Simulation summary

Calculations on NbCs<sub>3</sub>Se<sub>4</sub> in Pnma, no. 62 with r2SCAN+rVV10 yield a Cv (T = 50 K) of 120.0 J/(mol K), a Cv (T = 100 K) of 160.0 J/(mol K), a Cv (T = 200 K) of 184.8 J/(mol K), a Cv (T = 298 K) of 192.0 J/(mol K), a Cv (T = 600 K) of 197.6 J/(mol K) and a Cv (T = 1000 K) of 199.2 J/(mol K). Calculations on Al<sub>2</sub>Ga<sub>3</sub>InP<sub>6</sub> in Pmm2, no. 25 with PET-OMAD-S (machine-learned potential) yield a lowest optical phonon frequency at Γ (imaginary shown as negative) of 58.23 1/cm, a mean coefficient of linear thermal expansion at T = 300 K of 3.694 10⁻⁶/K, a mode-averaged Grüneisen parameter at T = 300 K of 0.501, a Cp (300 K) of 260.6 J/(mol K) and a S(298.15 K) of 320.4 J/(mol K). With r²SCAN, we obtain for Rh<sub>2</sub>Ni<sub>3</sub>W in Cmmm, no. 65 a ΔE<sub>hull</sub> of 82 meV/atom, a cohesive energy of the solid of 5.54 eV per atom, a DOS at the Fermi level of 0.74 per eV per atom, an unenhanced Sommerfeld coefficient γ of 10.44 mJ/(mol K²), a mass density of 12.57 g/cm^3 and a heat of formation with spin-orbit effects included of -0.066 eV per atom. With r²SCAN, we obtain for Zn<sub>3</sub>IrSr<sub>2</sub>Ge<sub>4</sub> in P-4m2, no. 115 a ΔE<sub>hull</sub> of 94 meV/atom, a cohesive energy of the solid of 3.47 eV per atom, a DOS at the Fermi level of 0.43 per eV per atom, an unenhanced Sommerfeld coefficient γ of 10.2 mJ/(mol K²), a mass density of 7.17 g/cm^3 and a heat of formation with spin-orbit effects included of -0.402 eV per atom.